DFT results

We ran r2SCAN+U on CuMnTeO₆ (space group No. 102) and found that its site-resolved magnetic moment (Cu) is -0.85 μ_B and its site-resolved magnetic moment (Mn) is 2.99 μ_B. We ran r2SCAN+U+rVV10 on KCuBr2F (space group P21/m) and found that its computed smallest direct band-gap energy E_g,dir is 1.06 eV. We ran DFT (r2SCAN) on WN₂ (space group No. 181) and found that its ordinary index of refraction n_o (E ⊥ c) is 2.941 and its n_c is 3.115. When monoclinic Cu₂SiSe₃(010) on top of monoclinic Lu₂WO₆(001) is calculated with r2SCAN+rVV10 with HSE06 band edges, the valence band step from Lu₂WO₆ to Cu₂SiSe₃ is 3.23 eV and the conduction band step from Lu₂WO₆ to Cu₂SiSe₃ is -0.10 eV.